| crystal | symmetry | functional | result |
|---|---|---|---|
| Ba-Mg-Cu-Bi compound Ba₃Mg₂Cu₂Bi₄ | P3̄m1 | vdW-DF2 | unit cell volume (11 atoms) 390.8 Å³ |
| titanium vanadium silicide Ti₃V₂Si₃ | P6₃/mcm | DFT (PBE) | cell volume V (16 atoms) 230.6 Å³ |
| NaHSe | P2₁/m | DFT-LDA | volume of the unit cell (Z = 2) 105.7 Å³ |
| barium strontium hafnium oxide Ba₂SrHf₃O₉ | P4/mmm | DFT (PBE) | conventional cell volume (Z = 1) 219.0 Å³ |
| Mn2NiGe | P4/mmm | DFT (r2SCAN) | volume of the conventional unit cell (Z = 1) 52.32 Å³ |
| Zr₂AuNiCu₂In₂ | P4̄m2 | SevenNet-l3i5 (machine-learned potential) | conventional cell volume 138.2 Å³; number of formula units Z 1 |
| potassium nickel palladium sulfide K₄NiPdS₄ | C2/m | DFT (r2SCAN) | unit cell volume (Z = 2) 468.5 Å³ |
| filled skutterudite LaRu₄P₁₂ | - | r2SCAN+rVV10 | conventional cell volume (Z = 2) 525.3 Å³ |
| Ru4GeSi3 | R3 | PET-OMat-S (machine-learned potential) | volume of the unit cell (hexagonal axes) 326.6 Å³; number of atoms in the cell 24; volume per atom 13.61 Å³ |
| Lu-In compound LuIn | P4/mmm | DFT (PBEsol) | unit-cell volume 47.65 Å³; number of atoms in the cell 2 |
| rock salt NbC | Fm3̄m | PET-OMat-S (machine-learned potential) | volume of the conventional unit cell (8 atoms) 91.41 Å³; volume per atom 11.43 Å³ |
| Ni2Ga2Ge | P63/mmc | DFT (r2SCAN) | conventional cell volume 144.5 Å³; number of formula units Z 2 |
| Cd4HgTe5 | R3m | PET-MAD-S 1.6 (machine-learned potential) | volume of the unit cell (hexagonal axes) 1058 Å³; number of formula units Z 3 |
| bismuth aluminum oxide BiAlO₃ | P6₃/mmc | DFT (PBEsol) | unit cell volume 127.8 Å³; number of atoms in the cell 10 |
| Y3Rh4B4C3 | I4/mmm | DFT (r2SCAN) | unit cell volume 359.2 Å³; number of atoms in the cell 28; volume per atom 12.83 Å³ |
| Mg2CdZn3S6 | P3m1 | MACE-MPA-0 (machine-learned potential) | unit cell volume (Z = 1) 266.2 Å³ |
| γ-MoC | P-6m2 | DFT (r2SCAN) | unit cell volume 20.78 Å³; number of formula units Z 1 |
| B4P2AsSb | P-4m2 | PET-MAD-S 1.6 (machine-learned potential) | unit cell volume (8 atoms) 108.8 Å³; volume per atom 13.60 Å³ |
| Pt-Cu compound Pt₂Cu₃ | R3̄m | r2SCAN+rVV10 | cell volume V (hexagonal axes, Z = 3) 196.6 Å³; volume per atom 13.11 Å³ |
| Ca-Ga compound CaGa | Pnma | DFT (r2SCAN) | unit cell volume 420.8 Å³; number of formula units Z 8 |
| lithium titanium iridium silicide LiTiIrSi | F4̄3m | PET-OMat-S (machine-learned potential) | conventional cell volume 214.5 Å³; number of formula units Z 4; volume per atom 13.40 Å³ |
| scacchite (MnCl₂) | - | DFT (PBE) | unit cell volume (hexagonal axes) 240.4 Å³; number of atoms in the cell 9 |
| cadmium magnesium sulfide CdMgS₂ | R3m | DFT (PBE) | cell volume (hexagonal axes, 12 atoms) 294.4 Å³ |
| Ca3Mg2In2 | Immm | DFT (PBEsol) | volume of the unit cell (14 atoms) 392.9 Å³; volume per atom 28.07 Å³ |
| Rh-Ni-Cu compound Rh₂Ni₂Cu₃ | C2/m | DFT (PBEsol) | unit cell volume (Z = 2) 166.9 Å³; volume per atom 11.92 Å³ |
| copper indium oxide CuInO₂ | P3m1 | MACE-MPA-0 (machine-learned potential) | volume of the conventional unit cell (Z = 1) 58.01 Å³ |
| Mo-Co compound Mo₃Co | Pm3̄n | DFT (r2SCAN) | unit cell volume (8 atoms) 116.1 Å³; volume per atom 14.51 Å³ |
| zirconium hafnium oxide ZrHf₃O₈ | Pmmm | PET-OMat-S+D3(BJ) (machine-learned potential) | volume of the unit cell (12 atoms) 151.5 Å³; volume per atom 12.62 Å³ |
| hexagonal Ge2Bi2Te5 | P-3m1 | r2SCAN+rVV10 | cell volume V 280.6 Å³; number of atoms in the cell 9; volume per atom 31.18 Å³ |
| tetragonal Tb₂Ge₂O₇ | - | r2SCAN+rVV10 | volume of the unit cell (44 atoms) 576.4 Å³; volume per atom 13.10 Å³ |
| Ga3Al2Sb3Bi2 | R3m | DFT (PBEsol) | unit cell volume (hexagonal axes, 30 atoms) 899.1 Å³; volume per atom 29.97 Å³ |
| BaRaCaTeO₆ | F4̄3m | vdW-DF2 | volume of the conventional unit cell (40 atoms) 653.3 Å³ |